## intermetallic SmAuAl [Pnma]
DFT (r2SCAN) results
shear modulus μ: 44.9 GPa
Young's modulus: 116 GPa
Poisson ratio: 0.30
crystal density: 9.61 g/cm^3
bulk modulus B: 94.9 GPa
Ranganathan–Ostoja-Starzewski anisotropy index: 0.33

## Na₃Eu(CO₃)₃ [Ama2]
DFT (r2SCAN) results
shear modulus μ: 30.7 GPa
Young's modulus: 78.9 GPa
Poisson ratio: 0.29
crystal density: 3.41 g/cm^3
bulk modulus B: 59.5 GPa
Ranganathan–Ostoja-Starzewski anisotropy index: 0.45

## intermetallic MgHfAgAu [F4̄3m]
DFT (r2SCAN) results
shear modulus μ: 40.3 GPa
Young's modulus: 109 GPa
Poisson ratio: 0.35
crystal density: 11.5 g/cm^3
bulk modulus B: 121 GPa
Ranganathan–Ostoja-Starzewski anisotropy index: 1.9

## praseodymium nickel germanide (PrNiGe₃) [Cmmm]
DFT (r2SCAN) results
shear modulus μ: 71.1 GPa
Young's modulus: 173 GPa
Poisson ratio: 0.22
crystal density: 7.33 g/cm^3
bulk modulus B: 100 GPa
Ranganathan–Ostoja-Starzewski anisotropy index: 0.10

## Ti₈Ge₂C₃N₃ [P3̄m1]
DFT (r2SCAN) results
shear modulus μ: 149 GPa
Young's modulus: 362 GPa
Poisson ratio: 0.22
crystal density: 5.52 g/cm^3
bulk modulus B: 214 GPa
Ranganathan–Ostoja-Starzewski anisotropy index: 0.01

## AlHf5N8 [F-43m]
DFT (r2SCAN) results
shear modulus μ: 94 GPa
Young's modulus: 248 GPa

## C₁₄H₁₁ClF₃N [P1̄]
r²SCAN+rVV10 results
shear modulus μ: 5.5 GPa
Young's modulus: 14.5 GPa
Poisson ratio: 0.32
crystal density: 1.56 g/cm^3
bulk modulus B: 11.1 GPa
Ranganathan–Ostoja-Starzewski anisotropy index: 7.5

## ordered Ba₀.₂₅Ca₀.₇₅F₂ [Pm3̄m]
DFT (r2SCAN) results
shear modulus μ: 34.9 GPa
Young's modulus: 91.3 GPa
Poisson ratio: 0.31
crystal density: 3.78 g/cm^3
bulk modulus B: 79.5 GPa
Ranganathan–Ostoja-Starzewski anisotropy index: 0.32

## hafnium niobium carbide (HfNb₅C₄) [C2/m]
DFT (r2SCAN) results
shear modulus μ: 116 GPa
Young's modulus: 299 GPa
Poisson ratio: 0.29
crystal density: 8.59 g/cm^3
bulk modulus B: 234 GPa
Ranganathan–Ostoja-Starzewski anisotropy index: 0.42

## intermetallic NiPtAl₂ [Fm3̄m]
DFT (r2SCAN) results
shear modulus μ: 54.9 GPa
Young's modulus: 150 GPa
Poisson ratio: 0.37
crystal density: 9.71 g/cm^3
bulk modulus B: 191 GPa
Ranganathan–Ostoja-Starzewski anisotropy index: 4.4

## intermetallic LaIrIn [P6̄2m]
DFT (r2SCAN) results
shear modulus μ: 32.4 GPa
Young's modulus: 87.8 GPa
Poisson ratio: 0.36
crystal density: 10.6 g/cm^3
bulk modulus B: 102 GPa
Ranganathan–Ostoja-Starzewski anisotropy index: 0.25

## Sc₂SbSe [P4/mmm]
DFT (r2SCAN) results
shear modulus μ: 47.4 GPa
Young's modulus: 118 GPa
Poisson ratio: 0.24
crystal density: 5.23 g/cm^3
bulk modulus B: 76.9 GPa
Ranganathan–Ostoja-Starzewski anisotropy index: 0.87

## Pr₂OSe₂ [P2₁/c]
DFT (r2SCAN) results
shear modulus μ: 35.2 GPa
Young's modulus: 91.6 GPa
Poisson ratio: 0.30
crystal density: 6.29 g/cm^3
bulk modulus B: 76.5 GPa
Ranganathan–Ostoja-Starzewski anisotropy index: 0.28

## Co3Ni2 [R-3m]
DFT (r2SCAN) results
shear modulus μ: 105 GPa
Young's modulus: 271 GPa
Poisson ratio: 0.29
crystal density: 9.17 g/cm^3
bulk modulus B: 218 GPa
Ranganathan–Ostoja-Starzewski anisotropy index: 1.3

## Ni9InGe2 [P4/mmm]
DFT (r2SCAN) results
shear modulus μ: 86.8 GPa
Young's modulus: 227 GPa
Poisson ratio: 0.31
crystal density: 9.44 g/cm^3
bulk modulus B: 198 GPa
Ranganathan–Ostoja-Starzewski anisotropy index: 0.42

## Cs₂V₂O₆·H₂O [Pbcm]
DFT (r2SCAN) results
shear modulus μ: 9.4 GPa
Young's modulus: 24.8 GPa
Poisson ratio: 0.32
crystal density: 3.41 g/cm^3
bulk modulus B: 22.5 GPa
Ranganathan–Ostoja-Starzewski anisotropy index: 0.57